crystal	space group	functional	result
Cs₂NaGaI₄	#10	r2SCAN+SOC	volume of the unit cell (8 atoms) 366.0 Å³; volume per atom 45.75 Å³
PbCuO₂	#129	r2SCAN+rVV10	cell volume V 111.9 Å³; number of formula units Z 2; volume per atom 13.99 Å³
Be₂SSe	#115	PBEsol	conventional cell volume 61.87 Å³; number of formula units Z 1
Sc5GaN6	P4/mmm	PBEsol	cell volume V (Z = 1) 131.4 Å³
Y₃Pt₂Ga₄	#12	r2SCAN	unit-cell volume (18 atoms) 360.6 Å³; volume per atom 20.03 Å³
PbBi2SnO6	R3	MACE-MPA-0 (machine-learned potential)	cell volume V (hexagonal axes) 491.7 Å³; number of formula units Z 3
TaNb	#65	r2SCAN	unit-cell volume 72.16 Å³; number of formula units Z 2
VMnCoRu	#216	r2SCAN	volume of the conventional unit cell 204.2 Å³; number of formula units Z 4; volume per atom 12.76 Å³
TiVCo₂Si₂	#26	PET-OMat-S (machine-learned potential)	cell volume (Z = 2) 150.3 Å³; volume per atom 12.52 Å³
L21 ScCu₂Ga	-	PET-OMAD-S (machine-learned potential)	unit cell volume 226.9 Å³; number of formula units Z 4
Sr₃Ca₂ZnN₃Cl₃	#8	optB86b-vdW+U	cell volume (Z = 2) 478.2 Å³
La₆InPb₂	#189	r2SCAN+SOC	unit-cell volume 309.7 Å³; number of atoms in the cell 9
YAl2	Fd-3m	PBEsol	volume of the unit cell 476.1 Å³; number of formula units Z 8
Ru₂IrNi	#187	PET-OMat-S (machine-learned potential)	cell volume V (4 atoms) 53.53 Å³; volume per atom 13.38 Å³
Sc2AsPO6	R3m	r2SCAN	unit cell volume (hexagonal axes, 30 atoms) 431.2 Å³
Be6S5O	P31m	PBEsol+D3(BJ)	conventional cell volume 148.7 Å³; number of formula units Z 1; volume per atom 12.39 Å³
Sr₂Au₃Ge	#166	MACE-MPA-0 (machine-learned potential)	unit-cell volume (hexagonal axes) 421.6 Å³; number of atoms in the cell 18; volume per atom 23.42 Å³
TaSi3C4	P3m1	GFN1-xTB (tight binding)	unit cell volume (16 atoms) 190.8 Å³
CaPbTeS	#123	r2SCAN	unit cell volume (Z = 1) 119.1 Å³
LaSbSe	P4/nmm	r2SCAN+rVV10	volume of the unit cell 167.2 Å³; number of formula units Z 2
Au₂InSi₃	#115	HSE06	unit cell volume 116.9 Å³; number of formula units Z 1; volume per atom 19.48 Å³
Be₂GeSiAs₄	#82	r2SCAN	volume of the unit cell 310.1 Å³; number of formula units Z 2
LaIrP	#109	PET-OMAD-S (machine-learned potential)	unit cell volume 242.8 Å³; number of formula units Z 4
Ta₂CN	#166	r2SCAN	volume of the conventional unit cell (hexagonal axes, Z = 3) 131.6 Å³; volume per atom 10.97 Å³